Simulation summary

YIrSi2 (Immm)
functional: r2SCAN meta-GGA
distance to the convex hull: 18 meV per atom
cohesive energy: 6.16 eV per atom
DOS at the Fermi level: 0.33 per eV per atom
unrenormalized Sommerfeld coefficient γ0: 3.08 mJ/(mol K²)
mass density: 7.91 g/cm^3
E_form (SOC): -1.010 eV per atom

Ni2SSe (P-4m2)
functional: PBEsol+DMFT
electronic heat capacity coefficient: 14.596 mJ/(mol K²)

monoclinic CaMgZn (P2_1/c)
functional: r2SCAN meta-GGA
distance to the convex hull: 25 meV per atom
cohesive energy: 1.95 eV per atom
DOS at the Fermi level: 0.59 per eV per atom
unrenormalized Sommerfeld coefficient γ0: 4.14 mJ/(mol K²)
mass density: 2.89 g/cm^3

orthorhombic NbCo (Cmcm)
functional: r2SCAN meta-GGA
distance to the convex hull: 69 meV per atom
cohesive energy: 5.64 eV per atom
DOS at the Fermi level: 0.41 per eV per atom
unrenormalized Sommerfeld coefficient γ0: 1.94 mJ/(mol K²)
mass density: 8.78 g/cm^3

PrRhO3 (Pnma)
functional: r2SCAN meta-GGA
S_vib(50 K): 6.5 J/(mol K)
S_vib(100 K): 26.0 J/(mol K)
S_vib(200 K): 67.5 J/(mol K)
S_vib(298 K): 103.5 J/(mol K)
S_vib(600 K): 180.0 J/(mol K)
S_vib(1000 K): 241.0 J/(mol K)

cubic cadmium pyrotantalate (Cd2Ta2O7) (Fd-3m)
functional: r2SCAN meta-GGA
S_vib(50 K): 33 J/(mol K)
S_vib(100 K): 91 J/(mol K)
S_vib(200 K): 194 J/(mol K)
S_vib(298 K): 274 J/(mol K)
S_vib(600 K): 442 J/(mol K)
S_vib(1000 K): 576 J/(mol K)

hexagonal YGaO3 (P63cm)
functional: r2SCAN meta-GGA
S_vib(50 K): 4.0 J/(mol K)
S_vib(100 K): 19.0 J/(mol K)
S_vib(200 K): 57.5 J/(mol K)
S_vib(298 K): 92.5 J/(mol K)
S_vib(600 K): 168.0 J/(mol K)
S_vib(1000 K): 229.0 J/(mol K)

NiPtCu (Imm2)
functional: r2SCAN meta-GGA
distance to the convex hull: 54 meV per atom
cohesive energy: 4.83 eV per atom
DOS at the Fermi level: 0.73 per eV per atom
unrenormalized Sommerfeld coefficient γ0: 5.16 mJ/(mol K²)
mass density: 13.83 g/cm^3
E_form (SOC): -0.076 eV per atom

tetragonal LuNi2Ge2 (I4/mmm), on the lattice of UNi2Ge2
functional: PBEsol+DMFT
electronic heat capacity coefficient: 8.170 mJ/(mol K²)

rhombohedral K3Cu3P2 (R-3m)
functional: DFT (PBEsol)
softest optical mode frequency at q = 0 (negative if unstable): 81.10 cm-1
average linear thermal expansion coefficient at 300 K: 28.41 ×10⁻⁶ K⁻¹
linear thermal expansion coefficient perpendicular to the c axis at 300 K: 38.56 ×10⁻⁶ K⁻¹
αc at 300 K: 8.112 ×10⁻⁶ K⁻¹
average Grüneisen parameter at 300 K: 1.481
molar heat capacity at constant pressure and 300 K: 194.80 J/(mol K)

orthorhombic MgZr3O (Cmcm)
functional: r2SCAN meta-GGA
distance to the convex hull: 85 meV per atom
cohesive energy: 5.46 eV per atom
DOS at the Fermi level: 0.56 per eV per atom
unrenormalized Sommerfeld coefficient γ0: 6.55 mJ/(mol K²)
mass density: 5.63 g/cm^3

orthorhombic Hf2V2CN3 (Cmmm)
functional: PBEsol+DMFT
electronic heat capacity coefficient: 16.680 mJ/(mol K²)

orthorhombic BaPd5Si3 (Cmcm)
functional: r2SCAN meta-GGA
distance to the convex hull: 0.0 meV per atom
cohesive energy: 4.80 eV per atom
DOS at the Fermi level: 0.36 per eV per atom
unrenormalized Sommerfeld coefficient γ0: 7.56 mJ/(mol K²)
mass density: 7.80 g/cm^3

Mo2Pd9Zn (P4/mmm)
functional: r2SCAN meta-GGA
distance to the convex hull: 60 meV per atom
cohesive energy: 4.26 eV per atom
DOS at the Fermi level: 0.61 per eV per atom
unrenormalized Sommerfeld coefficient γ0: 17.3 mJ/(mol K²)
mass density: 11.33 g/cm^3

monoclinic La4CoBi (C2/c)
functional: r2SCAN meta-GGA
distance to the convex hull: 96 meV per atom
cohesive energy: 4.19 eV per atom
DOS at the Fermi level: 0.72 per eV per atom
unrenormalized Sommerfeld coefficient γ0: 10.20 mJ/(mol K²)
mass density: 7.24 g/cm^3
E_form (SOC): -0.391 eV per atom

amorphous In0.61Ga0.32Zn0.07O1.47
functional: r2SCAN+rVV10
remark: a learned potential made the glass
vibrational entropy S_vib at 300 K: 2.61 k_B per atom
zero-point energy (ZPE): 63.2 meV per atom

tetragonal Ba4Pt2Au (I-42d)
functional: r2SCAN meta-GGA
distance to the convex hull: 11 meV per atom
cohesive energy: 4.06 eV per atom
DOS at the Fermi level: 0.54 per eV per atom
unrenormalized Sommerfeld coefficient γ0: 8.82 mJ/(mol K²)
mass density: 8.04 g/cm^3
E_form (SOC): -0.734 eV per atom

orthorhombic Y5Ga2Sb2 (Cmce)
functional: r2SCAN+rVV10
distance to the convex hull: 0.0 meV per atom
cohesive energy: 4.73 eV per atom
DOS at the Fermi level: 0.34 per eV per atom
unrenormalized Sommerfeld coefficient γ0: 7.29 mJ/(mol K²)
mass density: 5.76 g/cm^3
E_form (SOC): -1.025 eV per atom

cubic ZrMnCu4 (F-43m)
functional: r2SCAN meta-GGA
distance to the convex hull: 32 meV per atom
cohesive energy: 4.21 eV per atom
DOS at the Fermi level: 0.68 per eV per atom
unrenormalized Sommerfeld coefficient γ0: 9.60 mJ/(mol K²)
mass density: 8.01 g/cm^3

Ni2Pd3Cu3 (Immm)
functional: r2SCAN meta-GGA
distance to the convex hull: 66 meV per atom
cohesive energy: 4.19 eV per atom
DOS at the Fermi level: 0.74 per eV per atom
unrenormalized Sommerfeld coefficient γ0: 14.00 mJ/(mol K²)
mass density: 10.3 g/cm^3

Gd2TaO5 (C2/m)
functional: PET-OMat, harmonic, on a structure that the potential relaxed and DFT didn't
upper edge divided by lower edge of the lowest-frequency gap in the phonon spectrum computed with a machine-learning force field (1 without a gap): 1.02
ZPE (MLIP): 55.9 meV per atom
vibrational entropy at 298 K from a machine-learning potential: 183.2 J/(mol K)

trigonal Ta2WTe2Se4 (P3m1)
functional: r2SCAN+rVV10
distance to the convex hull: 22 meV per atom
cohesive energy: 5.19 eV per atom
DOS at the Fermi level: 0.34 per eV per atom
unrenormalized Sommerfeld coefficient γ0: 7.29 mJ/(mol K²)
mass density: 8.54 g/cm^3
E_form (SOC): -0.632 eV per atom

amorphous aluminum calcium oxynitride (Ca/(Al+Ca) = 0.2, N/(N+O) = 0.05)
functional: r2SCAN+rVV10
remark: a learned potential made the glass
vibrational entropy S_vib at 300 K: 1.79 k_B per atom
zero-point energy (ZPE): 85.7 meV per atom

tetragonal Ba2Ag3InGa4 (P-4m2)
functional: r2SCAN meta-GGA
distance to the convex hull: 49 meV per atom
cohesive energy: 3.00 eV per atom
DOS at the Fermi level: 0.50 per eV per atom
unrenormalized Sommerfeld coefficient γ0: 11.7 mJ/(mol K²)
mass density: 6.87 g/cm^3